1. zincblende MgSe: r2SCAN+rVV10 Fröhlich electron–LO-phonon coupling constant α for the conduction band 0.69, large-polaron binding energy Ep (electrons) 29.9 meV, electron large-polaron effective mass 0.240 m_e, Fröhlich coupling constant for holes 1.80, binding energy of the large hole polaron 79.3 meV, effective mass of the large hole polaron 2.077 m_e
2. Li2CaTiO4 [I-42m, No. 121]: r²SCAN Fröhlich electron–LO-phonon coupling constant α for the conduction band 5.90, Fröhlich coupling constant for holes 5.12, binding energy of the large hole polaron 408.9 meV, optical dielectric constant entering the Fröhlich polaron model 3.52, static dielectric constant used in the polaron calculation 10.5, average energy of the polar LO modes 73 meV